[r2SCAN] Sr2PdZn3Ge4 in P-4m2: computed band gap Eg = 0.0 eV
[revTPSS] ScPd2Zn2 intermetallic in P-3m1, No. 164: computed band gap Eg = 0.0 eV
[PBEsol] ferruccite (NaBF4), pressure: 1.5 GPa: computed band gap Eg = 8.2 eV
[HSE06] Rb2In2As2O7 in P-3m1, No. 164: computed band gap Eg = 4.3 eV
[HSE06] Ba3Sc2Bi4 in C2/m: computed band gap Eg = 0.2 eV
[PBE0] Hg2GeSiP4 in I-4, No. 82: computed band gap Eg = 2.1 eV
[PBEsol+DMFT] Hf2TaNbC4 in Cmmm: computed band gap Eg = 0.0 eV
[HSE06] lithium indium chloride (LiInCl2) in Ima2, No. 46: computed band gap Eg = 2.7 eV
[r2SCAN] Ca2MnPd5Cu2 intermetallic in P4/mbm, No. 127: computed band gap Eg = 0.0 eV
[HSE06] Cs4CdGa12Sb6P4 in I-43m, No. 217: computed band gap Eg = 1.4 eV
[HSE06] Mg5CdSe6 in Cm: computed band gap Eg = 3.2 eV
[HSE06] ilmenite-type CuVO3 in R-3, No. 148: computed band gap Eg = 1.4 eV
[r2SCAN] Li3BrCl2 in Fdd2: computed band gap Eg = 6.0 eV
[PBEsol] Ba2Au4ZnGaIn2 in C222, No. 21, +2% biaxial strain parallel to (001): computed band gap Eg = 0.0 eV
[HSE06] barium silver arsenide (Ba2AgAs) in Fm-3m, No. 225: computed band gap Eg = 0.5 eV
[HSE06] ordered Sr0.8Ca0.2Cl2 in Immm, No. 71: computed band gap Eg = 6.6 eV
[HSE06@PBE] ordered Mg0.5Zn0.5Se in P3m1, No. 156, under uniaxial strain of +4.5% in the [0001] direction, other dimensions fixed: computed band gap Eg = 2.4 eV
[HSE06] calcium iron niobium nitride (CaFeNb2N4) in Cmcm, No. 63: computed band gap Eg = 0.0 eV
[r2SCAN] calcite-type VBO3 in R-3c, No. 167: computed band gap Eg = 0.4 eV
[PBEsol] cadmium zirconium fluoride (CdZrF6) in Fm-3m, No. 225, (001) face, thickness t = 12.7 Å: computed band gap Eg = 5.4 eV
[r2SCAN] Ba3Ag4 intermetallic in C2/m, No. 12: computed band gap Eg = 0.0 eV
[G0W0 with spin-orbit coupling] ordered GeTe0.25Se0.75 in R3m, No. 160: computed band gap Eg = 0.3 eV
[HSE06] KNaSnF6 in P312: computed band gap Eg = 8.0 eV
[PBEsol] ordered RuGa0.5Al0.5 in Fm-3m, No. 225, same cell size and shape as Co2GaAl: computed band gap Eg = 0.0 eV